Ni₁₅GeSi₄ (space group #123) was studied in r2SCAN, where its volume of the conventional unit cell equals 210.4 Å³ and its number of formula units Z equals 1.
Within LAK, Ag₂HfSO₆ (space group #225) is found to have a unit cell volume of 427.8 Å³ and a number of formula units Z of 4.
intermetallic CoNi₂Pd (space group #123) was studied in r2SCAN, where its volume of the conventional unit cell (Z = 1) equals 47.04 Å³.
rutile stannic oxide was studied in PBE, where its volume of the conventional unit cell equals 75.46 Å³ and its number of formula units Z equals 2.
CoPd₂Si₆ (cobalt palladium silicide) (space group #139) was studied in PBE, where its unit cell volume (Z = 2) equals 270.0 Å³.
Within PET-OMat-S (machine-learned potential), IrNi₇Si₄ (iridium nickel silicide) (space group #164) is found to have a unit-cell volume of 135.5 Å³ and a number of atoms in the cell of 12.
Within PBE, BaSrNb₂O₆ (barium strontium niobium oxide) (space group #123) is found to have a conventional cell volume of 136.6 Å³ and a number of formula units Z of 1.
Within r2SCAN, Ba₂OBrI (space group #12) is found to have a unit-cell volume of 781.1 Å³, a number of formula units Z of 4 and a volume per atom of 39.05 Å³.
Within r2SCAN, ScTi₄N (scandium titanium nitride) (space group #15) is found to have a volume of the unit cell of 385.7 Å³, a number of atoms in the cell of 24 and a volume per atom of 16.07 Å³.
Within r2SCAN, Gd3Ni2Ga9 (space group Immm) is found to have a cell volume of 492.8 Å³ and a number of atoms in the cell of 28.
Within r2SCAN, Zr₆MnAs₂ (zirconium manganese arsenide) (space group #189) is found to have a volume of the unit cell of 178.8 Å³ and a number of atoms in the cell of 9.
Mg₅OSe₄ (space group #71) was studied in PBEsol, where its conventional cell volume equals 359.8 Å³ and its number of atoms in the cell equals 20.
intermetallic Ir₅Cu (space group #123) was studied in PBEsol, where its volume of the unit cell (Z = 1) equals 82.03 Å³ and its volume per atom equals 13.67 Å³.
Pd₂GeSi (space group #99) was studied in r2SCAN, where its unit-cell volume equals 60.00 Å³ and its number of formula units Z equals 1.
Within r2SCAN, BaLa₂N₆ (barium lanthanum nitride) (space group #139) is found to have a cell volume V (18 atoms) of 281.9 Å³.
Within r2SCAN, B11 ZrAg (space group #129) is found to have a conventional cell volume (4 atoms) of 80.00 Å³.
Ca₃CdO₄ (calcium cadmium oxide) (space group #65) was studied in r2SCAN, where its cell volume V (16 atoms) equals 216.3 Å³.
Within PBE, intermetallic FeCo₇ (space group #35) is found to have a conventional cell volume of 175.1 Å³, a number of formula units Z of 2 and a volume per atom of 10.94 Å³.
Within r2SCAN, Be₂HgZnTe₄ (beryllium mercury zinc telluride) (space group #156) is found to have a cell volume (8 atoms) of 217.0 Å³ and a volume per atom of 27.13 Å³.
Within r2SCAN, intermetallic Co₅Ir (space group #160) is found to have a cell volume (hexagonal axes) of 629.6 Å³, a number of formula units Z of 9 and a volume per atom of 11.66 Å³.
Within r2SCAN, IrSb2 (space group P21/c) is found to have a cell volume (Z = 4) of 268.4 Å³ and a volume per atom of 22.37 Å³.
Within r²SCAN+rVV10, Ag₄WTe₄ (silver tungsten telluride) (space group #2) is found to have a cell volume V (Z = 8) of 1730 Å³.
scandium monosilicide (space group #221) was studied in PBE, where its volume of the conventional unit cell (Z = 1) equals 36.60 Å³ and its volume per atom equals 18.30 Å³.
Within HSE06+D3(BJ), magnesium telluride (space group #166) is found to have a unit cell volume (hexagonal axes) of 366.4 Å³ and a number of atoms in the cell of 12.
CrB-type yttrium monosilicide (space group #63) was studied in PET-OMat-S (machine-learned potential), where its unit cell volume equals 173.6 Å³, its number of atoms in the cell equals 8 and its volume per atom equals 21.70 Å³.
Mg₈MoSn₇Sb₁₅I (space group #1) was studied in r²SCAN+rVV10, where its volume of the unit cell (Z = 1) equals 1100 Å³ and its volume per atom equals 34.37 Å³.
BaSrGa₂Ge₂ (barium strontium gallium germanide) (space group #99) was studied in SevenNet-0 (machine-learned potential), where its unit cell volume (6 atoms) equals 165.6 Å³ and its volume per atom equals 27.59 Å³.
hexagonal-diamond germanium (space group #194) was studied in Tersoff (force field), where its unit-cell volume (4 atoms) equals 90.51 Å³.
Within vdW-DF2, alpha-CsCl (space group Pm-3m) is found to have a unit-cell volume (2 atoms) of 74.84 Å³ and a volume per atom of 37.42 Å³.
cadmium cyanamide (space group #166) was studied in optB86b-vdW, where its cell volume V (hexagonal axes) equals 159.6 Å³, its number of atoms in the cell equals 12 and its volume per atom equals 13.30 Å³.
Au₃AsSe₄ (space group #215) was studied in SCAN+rVV10, where its conventional cell volume (8 atoms) equals 198.0 Å³ and its volume per atom equals 24.75 Å³.
SbSiTe₃ (space group #148) was studied in r2SCAN, where its conventional cell volume (hexagonal axes) equals 1025 Å³ and its number of formula units Z equals 6.